Compound	Space group	Functional	Result
CaHoCuS3	Cmcm	r²SCAN shifted to the HSE06 gap	index of refraction for a-polarized light (589 nm) 2.65; b-axis refractive index at 589 nm 2.58; n (E ∥ c, λ = 589 nm) 2.63
trigonal MnGe$_{2}$I$_{6}$	P$\bar{3}$1m, trigonal	r²SCAN+U+rVV10 shifted to the HSE06 gap	ordinary refractive index at 589 nm 2.90; n (E ∥ c, λ = 589 nm) 2.71
orthorhombic C6H6AgClO4	Cmcm	r²SCAN+rVV10 shifted to the HSE06 gap	index of refraction for a-polarized light (589 nm) 1.89; b-axis refractive index at 589 nm 1.78; n (E ∥ c, λ = 589 nm) 1.92
orthorhombic Cr$_{3}$Cl$_{5}$F	Cmmm, orthorhombic	r²SCAN+U+rVV10 shifted to the HSE06 gap	index of refraction for a-polarized light (589 nm) 1.87; b-axis refractive index at 589 nm 1.86; n (E ∥ c, λ = 589 nm) 1.91
BiZrSbO6	P-31c	r²SCAN shifted to the HSE06 gap with spin–orbit coupling	ordinary refractive index at 589 nm 2.27; n (E ∥ c, λ = 589 nm) 2.22
Li2SrTa2O7	I4/mmm	r²SCAN shifted to the HSE06 gap	ordinary refractive index at 589 nm 2.04; n (E ∥ c, λ = 589 nm) 2.06
rhombohedral ordered K$_{0.5}$Na$_{0.5}$BH$_{4}$	R$\bar{3}$m, rhombohedral	r²SCAN shifted to the HSE06 gap	ordinary refractive index at 589 nm 1.57; n (E ∥ c, λ = 589 nm) 1.56
C2H5KN3O4PS	P-1	r²SCAN+rVV10 shifted to the HSE06 gap	refractive index at 589 nm at 48° to the c axis 1.56; principal refractive index at 589 nm (34° from b) 1.72; refractive index at 589 nm in a direction 39° from the a axis 1.80